Calculated properties

Crystal  Space group  System  Theory  Remark  Result
rhombohedral K4Er3ScO8  No. 166  Cr dopant on a Sc site  DD-RSH-CAM  4f levels left out  transition level above valence band (+2/+1) 0.47 eV; transition level below conduction band (+2/+1) 6.84 eV; transition level above valence band (+1/0) 1.64 eV; transition level below conduction band (+1/0) 5.67 eV; transition level above valence band (0/-1) 5.08 eV; transition level below conduction band (0/-1) 2.23 eV
hafnium zirconate  No. 7  pair made of an Y dopant on a Hf site and an Y dopant on a Hf site, an ordered alloy  DFT (r2SCAN)  the host may rearrange around Y_Hf–Y_Hf(+1)  transition level above valence band (+1/0) -0.08 eV
orthorhombic BaLaAgSe2S  No. 63  S vacancy  DD-RSH-CAM  further charges may be stable  transition level above valence band (+2/+1) 1.28 eV; transition level below conduction band (+2/+1) 1.33 eV; transition level above valence band (+1/0) 1.37 eV; transition level below conduction band (+1/0) 1.24 eV
hexagonal calcium zinc oxysulfide  No. 186  interstitial H atom  r²SCAN with HSE06 band edges  -  transition level above valence band (+1/-1) 2.73 eV; transition level below conduction band (+1/-1) 1.31 eV
AgSbF6  Ia-3  interstitial Sb  r²SCAN with HSE06 band edges  further charges may be stable  transition level above valence band (+3/+1) 0.82 eV; transition level below conduction band (+3/+1) 2.92 eV
alpha-quartz GeO2  P3121  Al on Ge's site next to Al on Ge's site  hybrid DFT (HSE06)  -  transition level above valence band (-1/-2) 3.08 eV; transition level below conduction band (-1/-2) 2.38 eV
rhombohedral magnesium orthovanadate  No. 166  interstitial O  r²SCAN with HSE06 band edges  -  transition level above valence band (0/-1) 3.58 eV; transition level above valence band (-1/-2) 3.86 eV; transition level below conduction band (-1/-2) 1.11 eV
orthorhombic Sr2CaP2  No. 72  P vacancy  r²SCAN+rVV10 with HSE06 band edges  -  transition level above valence band (+2/+1) 0.75 eV; transition level below conduction band (+2/+1) 1.21 eV; transition level above valence band (+1/0) 1.56 eV; transition level below conduction band (+1/0) 0.41 eV
orthorhombic Cs2RbInP2  No. 72  In vacancy  hybrid DFT (HSE06)  -  transition level above valence band (+3/+2) 0.19 eV; transition level below conduction band (+3/+2) 1.37 eV; transition level above valence band (+2/+1) 0.57 eV; transition level below conduction band (+2/+1) 0.99 eV
La20Al20O60 glass  -  interstitial C atom, mean over sites  DFT (r2SCAN)  the same calculation in HSE06 failed its lab check; a learned potential made the glass  transition level above valence band (-2/-4) 3.10 eV; transition level above valence band (+2/-1) 2.73 eV; transition level above valence band (-1/-4) 3.12 eV; transition level above valence band (+2/-4) 2.92 eV
alpha-quartz SiO2  P3221  C on Si's site next to a vacancy of O  hybrid DFT (HSE06)  C_Si–v_O(0) may not be converged; C_Si–v_O(0) has rearranged away from the named sites  transition level above valence band (0/-1) 6.67 eV; transition level below conduction band (0/-1) 1.11 eV
ilmenite-type ZnSnO3  R-3  Li on Zn's site  DD-RSH-CAM  further charges may be stable  transition level above valence band (0/-1) 1.86 eV; transition level below conduction band (0/-1) 2.78 eV
columbite titania  -  F dopant on an O site  DD-RSH-CAM  further charges may be stable  transition level above valence band (+1/0) 3.84 eV; transition level below conduction band (+1/0) 1.04 eV
triclinic MgGe2O5  No. 2  interstitial Ge  DD-RSH-CAM  further charges may be stable  transition level above valence band (+4/+2) 4.32 eV; transition level below conduction band (+4/+2) 2.09 eV; transition level above valence band (+2/0) 4.52 eV; transition level below conduction band (+2/0) 1.89 eV
perovskite lanthanum rhodium oxide  -  Cl dopant on an O site, site 8d at 0.2 0.55 0.7  r²SCAN with HSE06 band edges  -  transition level above valence band (+1/0) 1.64 eV; transition level below conduction band (+1/0) 0.49 eV
SrGa2O4  P21/c  interstitial H  r²SCAN with HSE06 band edges  -  transition level above valence band (+1/-1) 3.83 eV; transition level below conduction band (+1/-1) 0.70 eV